Simulation summary

calcium orthostannate (Ca2SnO4) (Pbam)
functional: DFT-r2SCAN
magnetic moment per formula unit: 0.00 μB

Mn4Al5 (C2/m)
functional: DFT-r2SCAN
magnetic moment per formula unit: 0.00 μB

Ni2TaCo6Al3 (Pmm2)
functional: DFT-PBEsol
remark: another spin order may be lower
magnetic moment per formula unit: 4.42 μB

USn3 (P4/mmm)
functional: DFT-HSE06
magnetic moment per formula unit: 0.00 μB